Simulation summary

## rhombohedral I₂Pb₂Se in R3̄m
r²SCAN+rVV10 results
conventional cell volume (hexagonal axes): 547.2 Å³
number of atoms in the cell: 15

## tetragonal Ga₂RhZn in P4₂/mnm
DFT-r2SCAN results
conventional cell volume: 275.4 Å³
number of atoms in the cell: 16

## InGaPAs in R3m
DFT-PBE results
conventional cell volume (hexagonal axes): 302.5 Å³
number of formula units Z: 3

## Li2GeO3 in Pna21
DFT-r2SCAN results
conventional cell volume (24 atoms): 252.7 Å³

## orthorhombic PbSe₄Sn₂Zn in Pmmm
MACE-MPA-0 (machine-learned potential) results
conventional cell volume (Z = 1): 208.8 Å³
volume per atom: 26.10 Å³

## tetragonal La₅RhS₄ in I4/mmm
r²SCAN+rVV10 results
conventional cell volume (20 atoms): 508.8 Å³
volume per atom: 25.44 Å³

## orthorhombic NiPTi in Pnma
DFT-r2SCAN results
conventional cell volume (Z = 4): 147.7 Å³
volume per atom: 12.31 Å³

## monoclinic C₅Dy₄Fe₃ in C2/m
DFT-PBE results
conventional cell volume (Z = 2): 359.0 Å³

## monoclinic Se₅TaV in C2/m
DFT-PBEsol results
conventional cell volume: 1004 Å³
number of formula units Z: 4

## orthorhombic CaSi₂Sn₂Zr in Imm2
PET-MAD-S 1.6 (machine-learned potential) results
remark: doubtful: it relaxed to a cell whose proportions differ from the given one's by over 8%
conventional cell volume (12 atoms): 279.9 Å³

## Cu3Au-type HfIr₃
PET-MAD-S 1.6 (machine-learned potential) results
conventional cell volume: 61.41 Å³
number of atoms in the cell: 4

## tetragonal PdV in P4/mmm
DFT-PBEsol results
conventional cell volume (Z = 1): 27.22 Å³

## Ge3Sn3Si2 in Cm
DFT-PBEsol results
conventional cell volume (16 atoms): 419.1 Å³

## tetragonal GaInTe₄Tl₂ in I4̄2m
DFT-HSE06 results
conventional cell volume: 527.0 Å³
number of atoms in the cell: 16

## Y2NBi in P4/nmm
rMS-RPBEl results
conventional cell volume (Z = 2): 188.9 Å³

## tetragonal As₂CuLu in P4/nmm
DFT-r2SCAN results
conventional cell volume: 143.4 Å³
number of atoms in the cell: 8

## rhombohedral Hf₈Mg₂Re₃Rh₇ in R3m
DFT-PBE results
conventional cell volume (hexagonal axes): 1023 Å³
number of atoms in the cell: 60
volume per atom: 17.05 Å³

## hexagonal Mg₂OsSi₃ in P6₃/mmc
DFT-r2SCAN results
conventional cell volume (12 atoms): 176.6 Å³

## orthorhombic Ir₄Si in Cmmm
DFT-r2SCAN results
conventional cell volume (10 atoms): 146.1 Å³

## cubic AlPdPtZn in F4̄3m
DFT-r2SCAN results
conventional cell volume: 226.2 Å³
number of formula units Z: 4

## Mn2FeGe in F-43m
MACE-MPA-0 (machine-learned potential) results
conventional cell volume: 189.4 Å³
number of formula units Z: 4

## ScAuSi in P-6m2
DFT-r2SCAN results
conventional cell volume: 106.3 Å³
number of formula units Z: 2

## tetragonal Ba₃Nb₄O₁₃ in I4/mmm
DFT-r2SCAN results
conventional cell volume (40 atoms): 564.0 Å³

## trigonal HNSr₂ in P3̄m1
DFT-HSE06 results
conventional cell volume: 78.81 Å³
number of atoms in the cell: 4